Simulation summary

r2SCAN gives BaAu2Ge (space group I-4m2, #119) an optical absorption per unit volume of a small spherical particle in water between 400 and 700 nm of 13 μm²/μm³ and an optical absorption per unit volume of a small spherical particle in water between 700 and 1350 nm of 3.4 μm²/μm³.

r2SCAN predicts that NaCl-type yttrium monosulfide has an optical absorption per unit volume of a small spherical particle in water between 400 and 700 nm of 70 μm²/μm³ and an optical absorption per unit volume of a small spherical particle in water between 700 and 1350 nm of 1.9 μm²/μm³.

r2SCAN predicts that La2PdGa3Al4 (space group P-4m2, #115) has an optical absorption per unit volume of a small spherical particle in water between 400 and 700 nm of 13 μm²/μm³ and an optical absorption per unit volume of a small spherical particle in water between 700 and 1350 nm of 3.8 μm²/μm³.

r2SCAN gives HfRuRhGe (space group I-4m2, #119) an optical absorption per unit volume of a small spherical particle in water between 400 and 700 nm of 8.4 μm²/μm³ and an optical absorption per unit volume of a small spherical particle in water between 700 and 1350 nm of 4.7 μm²/μm³.

r2SCAN predicts that La2Pt4AuP3 (space group P-4m2, #115) has an optical absorption per unit volume of a small spherical particle in water between 400 and 700 nm of 14 μm²/μm³ and an optical absorption per unit volume of a small spherical particle in water between 700 and 1350 nm of 7.8 μm²/μm³.

r2SCAN predicts that Zr7Zn (space group Fm-3m, #225) has an optical absorption per unit volume of a small spherical particle in water between 400 and 700 nm of 16 μm²/μm³ and an optical absorption per unit volume of a small spherical particle in water between 700 and 1350 nm of 3.8 μm²/μm³.

r2SCAN predicts that Sc4PtCu2Al (space group R-3m, #166) has an optical absorption per unit volume of a small spherical particle in water between 400 and 700 nm of 21 μm²/μm³ and an optical absorption per unit volume of a small spherical particle in water between 700 and 1350 nm of 7.4 μm²/μm³.

r2SCAN predicts that Hf2CAs (space group P63/mmc, #194) has an optical absorption per unit volume of a small spherical particle in water between 400 and 700 nm of 12 μm²/μm³ and an optical absorption per unit volume of a small spherical particle in water between 700 and 1350 nm of 8.6 μm²/μm³.

r²SCAN+rVV10 gives B2 thulium antimonide an optical absorption per unit volume of a small spherical particle in water between 400 and 700 nm of 14 μm²/μm³ and an optical absorption per unit volume of a small spherical particle in water between 700 and 1350 nm of 12 μm²/μm³.

r²SCAN+rVV10 gives InZrTe2 (space group R3m, #160) an optical absorption per unit volume of a small spherical particle in water between 400 and 700 nm of 13 μm²/μm³ and an optical absorption per unit volume of a small spherical particle in water between 700 and 1350 nm of 6.4 μm²/μm³.

r2SCAN gives Pd5AuIn3 (space group P63/mcm) an optical absorption per unit volume of a small spherical particle in water between 400 and 700 nm of 28 μm²/μm³ and an optical absorption per unit volume of a small spherical particle in water between 700 and 1350 nm of 4.4 μm²/μm³.

r2SCAN predicts that Ti3Rh2Au (space group P4/mmm, #123) has an optical absorption per unit volume of a small spherical particle in water between 400 and 700 nm of 14 μm²/μm³ and an optical absorption per unit volume of a small spherical particle in water between 700 and 1350 nm of 4.7 μm²/μm³.

r2SCAN gives SmMgGa (space group P-62m, #189) an optical absorption per unit volume of a small spherical particle in water between 400 and 700 nm of 16 μm²/μm³ and an optical absorption per unit volume of a small spherical particle in water between 700 and 1350 nm of 3.6 μm²/μm³.

r2SCAN gives ScZrRuRh (space group P4mm, #99) an optical absorption per unit volume of a small spherical particle in water between 400 and 700 nm of 14 μm²/μm³ and an optical absorption per unit volume of a small spherical particle in water between 700 and 1350 nm of 4.9 μm²/μm³.

r2SCAN gives Mg3CuAu12 (space group P4/mmm) an optical absorption per unit volume of a small spherical particle in water between 400 and 700 nm of 26 μm²/μm³ and an optical absorption per unit volume of a small spherical particle in water between 700 and 1350 nm of 1.3 μm²/μm³.

r2SCAN gives Rh6SnSb (space group Fm-3m, #225) an optical absorption per unit volume of a small spherical particle in water between 400 and 700 nm of 9.3 μm²/μm³ and an optical absorption per unit volume of a small spherical particle in water between 700 and 1350 nm of 2.9 μm²/μm³.